[OFR2] fluorite cadmium fluoride (Fm3̄m): calculated energy band gap = 3.07 eV [experimental value: band gap = 8.0 eV (approximate value)]